When AlSe (aluminum monoselenide) (#190) is calculated with r2SCAN+rVV10, the unit cell volume is 1442 Å³ and the number of formula units Z is 28.

We ran r²SCAN on Al17La2 (#166) and found that its unit cell volume (hexagonal axes) is 1047 Å³ and its number of atoms in the cell is 57.

We ran r²SCAN on Al2Mg3Pd4 (#164) and found that its unit cell volume is 138.5 Å³, its number of atoms in the cell is 9 and its volume per atom is 15.39 Å³.

We ran HSE06 on SrO2 (Cmcm) and found that its unit cell volume (Z = 4) is 208.3 Å³.